Calculated properties

- ZnSbO2Cl (No. 11): r2SCAN+rVV10 phonon thermal conductivity κ_ph in the direction where it is highest, from the Boltzmann equation with r2SCAN at 300 K 4.53 W/(m K)
- rhombohedral Al4C3, temperature: 300, grain: 1: r2SCAN phonon thermal conductivity κ_ph in the direction where it is highest, from the Boltzmann equation with r2SCAN at 300 K 28.52 W/(m K), Tr(κ_L)/3 of the isotopically pure material at 300 K (BTE, r2SCAN functional) 28.48 W/(m K), four-phonon contribution to the total scattering rate of heat-carrying phonons at 300 K (BTE, r2SCAN) 4.1 %, thermal-conductivity-weighted median phonon mean free path at 300 K from r2SCAN BTE calculations 54.0 nm, a-axis lattice thermal conductivity at 300 K (r2SCAN, phonon BTE) 28.52 W/(m K), lattice thermal cond. κ_latt ∥ b (T = 300 K, r2SCAN, Boltzmann eq.) 28.52 W/(m K)
- Cs2W3Mo3Se6 (P-6), temperature: 300: r2SCAN+rVV10 phonon thermal conductivity κ_ph in the direction where it is highest, from the Boltzmann equation with r2SCAN at 300 K 7.77 W/(m K), Tr(κ_L)/3 of the isotopically pure material at 300 K (BTE, r2SCAN functional) 3.19 W/(m K), four-phonon contribution to the total scattering rate of heat-carrying phonons at 300 K (BTE, r2SCAN) 7.9 %, thermal-conductivity-weighted median phonon mean free path at 300 K from r2SCAN BTE calculations 35.1 nm, a-axis lattice thermal conductivity at 300 K (r2SCAN, phonon BTE) 0.77 W/(m K), lattice thermal cond. κ_latt ∥ b (T = 300 K, r2SCAN, Boltzmann eq.) 0.77 W/(m K)
- TaGaSr2O6 (No. 87): r2SCAN phonon thermal conductivity κ_ph in the direction where it is highest, from the Boltzmann equation with r2SCAN at 300 K 5.16 W/(m K)
- Al5La3O12 garnet: r2SCAN phonon thermal conductivity κ_ph in the direction where it is highest, from the Boltzmann equation with r2SCAN at 300 K 7.52 W/(m K)
- InCs6Sb3 (No. 11), temperature: 300: r2SCAN+rVV10 phonon thermal conductivity κ_ph in the direction where it is highest, from the Boltzmann equation with r2SCAN at 300 K 0.35 W/(m K), Tr(κ_L)/3 of the isotopically pure material at 300 K (BTE, r2SCAN functional) 0.31 W/(m K), four-phonon contribution to the total scattering rate of heat-carrying phonons at 300 K (BTE, r2SCAN) 15.0 %, thermal-conductivity-weighted median phonon mean free path at 300 K from r2SCAN BTE calculations 9.5 nm, a-axis lattice thermal conductivity at 300 K (r2SCAN, phonon BTE) 0.30 W/(m K), lattice thermal cond. κ_latt ∥ b (T = 300 K, r2SCAN, Boltzmann eq.) 0.35 W/(m K)
- La2Sn2O7 (Fd-3m): r2SCAN phonon thermal conductivity κ_ph in the direction where it is highest, from the Boltzmann equation with r2SCAN at 300 K 7.32 W/(m K)
- Ca4Hf4O11 (Pm): r2SCAN phonon thermal conductivity κ_ph in the direction where it is highest, from the Boltzmann equation with r2SCAN at 300 K 3.72 W/(m K)
- AgCuP4 (No. 14), temperature: 300: r2SCAN phonon thermal conductivity κ_ph in the direction where it is highest, from the Boltzmann equation with r2SCAN at 300 K 1.28 W/(m K), Tr(κ_L)/3 of the isotopically pure material at 300 K (BTE, r2SCAN functional) 1.05 W/(m K), four-phonon contribution to the total scattering rate of heat-carrying phonons at 300 K (BTE, r2SCAN) 17.0 %, thermal-conductivity-weighted median phonon mean free path at 300 K from r2SCAN BTE calculations 17.9 nm, a-axis lattice thermal conductivity at 300 K (r2SCAN, phonon BTE) 0.97 W/(m K), lattice thermal cond. κ_latt ∥ b (T = 300 K, r2SCAN, Boltzmann eq.) 1.08 W/(m K)
- ZnO (No. 186): r2SCAN phonon thermal conductivity κ_ph in the direction where it is highest, from the Boltzmann equation with r2SCAN at 300 K 37.39 W/(m K), r2SCAN lattice thermal conductivity to linear CTE ratio κ_L/α at 300 K 9.68 MW/m
- Ge2SiS6 (No. 15): r2SCAN+rVV10 phonon thermal conductivity κ_ph in the direction where it is highest, from the Boltzmann equation with r2SCAN at 300 K 2.20 W/(m K)
- ZnBeSi2P4 (No. 82): r2SCAN phonon thermal conductivity κ_ph in the direction where it is highest, from the Boltzmann equation with r2SCAN at 300 K 40.48 W/(m K)
- SrS2 (No. 140): r2SCAN phonon thermal conductivity κ_ph in the direction where it is highest, from the Boltzmann equation with r2SCAN at 300 K 4.83 W/(m K)
- RuFe3S8 (No. 148), temperature: 300: r2SCAN+rVV10 phonon thermal conductivity κ_ph in the direction where it is highest, from the Boltzmann equation with r2SCAN at 300 K 32.97 W/(m K), Tr(κ_L)/3 of the isotopically pure material at 300 K (BTE, r2SCAN functional) 35.91 W/(m K), four-phonon contribution to the total scattering rate of heat-carrying phonons at 300 K (BTE, r2SCAN) 4.0 %, thermal-conductivity-weighted median phonon mean free path at 300 K from r2SCAN BTE calculations 60.5 nm, a-axis lattice thermal conductivity at 300 K (r2SCAN, phonon BTE) 32.84 W/(m K), lattice thermal cond. κ_latt ∥ b (T = 300 K, r2SCAN, Boltzmann eq.) 32.84 W/(m K)
- Lu2CaO4 (No. 227), temperature: 300: r2SCAN phonon thermal conductivity κ_ph in the direction where it is highest, from the Boltzmann equation with r2SCAN at 300 K 14.75 W/(m K), Tr(κ_L)/3 of the isotopically pure material at 300 K (BTE, r2SCAN functional) 14.78 W/(m K), four-phonon contribution to the total scattering rate of heat-carrying phonons at 300 K (BTE, r2SCAN) 3.4 %, thermal-conductivity-weighted median phonon mean free path at 300 K from r2SCAN BTE calculations 168.4 nm, a-axis lattice thermal conductivity at 300 K (r2SCAN, phonon BTE) 14.75 W/(m K), lattice thermal cond. κ_latt ∥ b (T = 300 K, r2SCAN, Boltzmann eq.) 14.75 W/(m K)
- Sn2BeZnCs4Te8 (No. 9), temperature: 300: r2SCAN phonon thermal conductivity κ_ph in the direction where it is highest, from the Boltzmann equation with r2SCAN at 300 K 0.30 W/(m K), Tr(κ_L)/3 of the isotopically pure material at 300 K (BTE, r2SCAN functional) 0.25 W/(m K), four-phonon contribution to the total scattering rate of heat-carrying phonons at 300 K (BTE, r2SCAN) 21.9 %, thermal-conductivity-weighted median phonon mean free path at 300 K from r2SCAN BTE calculations 14.8 nm, a-axis lattice thermal conductivity at 300 K (r2SCAN, phonon BTE) 0.29 W/(m K), lattice thermal cond. κ_latt ∥ b (T = 300 K, r2SCAN, Boltzmann eq.) 0.29 W/(m K)